First-principles data

Zr2Bi (space group Cmcm) by r²SCAN => avg. Bader vol. (Zr) 19.8 Å^3, avg. Bader vol. (Bi) 30.4 Å^3
LiTl2AgSe2 (space group Ibam, orthorhombic) by r2SCAN+rVV10 => avg. Bader vol. (Li) 3.6 Å^3, avg. Bader vol. (Tl) 30.2 Å^3, avg. Bader vol. (Ag) 19.6 Å^3, avg. Bader vol. (Se) 31.0 Å^3